Computed values

- rock-salt cesium fluoride: DFT (LDA) unit cell volume 195.1 Å³, number of atoms in the cell 8, volume per atom 24.38 Å³
- CsNbI4Cl2 [C2]: HSEsol unit-cell volume (Z = 2) 682.1 Å³